{"formula": "Ca2SnO2S2", "sg": "C2/m", "xc": "r²SCAN", "number of 5s electrons per tin atom in filled states": 1.0, "Sn 5s-band center vs. VBM (occupied states) [eV]": -7.52, "number of 5p electrons per tin atom in filled states": 1.5, "Sn 5p-band center vs. VBM (occupied states) [eV]": -5.00, "number of 2p electrons per oxygen atom in filled states": 5.2, "O 2p-band center vs. VBM (occupied states) [eV]": -2.16}
{"formula": "P-3m1 ZrTe2(0001) on Fm-3m LiI(110)", "xc": "r2SCAN+rVV10", "shortest interatomic distance across the interface [Å]": 3.66, "dipole potential step across the interface [eV]": 0.11}
{"formula": "Na2CdSiO4", "sg": "Pc", "xc": "r²SCAN", "mean atomic volume [Å^3/atom]": 13.7}
{"formula": "ScZr2Au", "sg": "P4mm", "xc": "r²SCAN", "450 nm reflectance [%]": 51, "550 nm reflectance [%]": 58, "633 nm reflectance [%]": 65, "650 nm reflectance [%]": 65}
{"formula": "Ba3MnTi2O9", "sg": "P-3m1", "xc": "r2SCAN+U", "modulus of rigidity (G) [GPa]": 118, "Young's modulus [GPa]": 290, "Poisson's ratio": 0.23, "mass per unit volume [g/cm3]": 6.27, "bulk modulus (K) [GPa]": 177, "universal elastic anisotropy (A_U)": 0.15}
{"formula": "SrSnWO6", "sg": "P312", "xc": "MS-PBEl", "enthalpy of formation [eV atom⁻¹]": -2.15}
{"formula": "Ca2Si3O8", "sg": "C2/m", "xc": "WC", "electron effective mass [mₑ]": 0.49}
{"formula": "BiSc(BO3)2", "sg": "R-3", "case": "Si replacing B, in the growth that favours it most", "xc": "r2SCAN with HSE06 band edges", "formation energy with the Fermi level at midgap [eV]": 2.52}
{"formula": "LaIr2Ga2", "sg": "P4/nmm", "xc": "r²SCAN", "enthalpy of formation [eV atom⁻¹]": -0.82}
{"formula": "CuPt-ordered Ga2AsP(11-20) surface", "case": "outermost layer Ga2AsP, subsurface Ga2AsP, from the bulk band edges", "xc": "HSE", "surface electron affinity [eV]": 3.54}
{"formula": "In0.889Al0.111As", "sg": "F-43m", "case": "random solid solution", "xc": "r2SCAN+rVV10", "enthalpy of formation [eV atom⁻¹]": -0.38}
{"formula": "TlRuCrO6", "sg": "P-31c", "xc": "SevenNet-0 (machine-learned potential)", "bulk elastic modulus [GPa]": 81}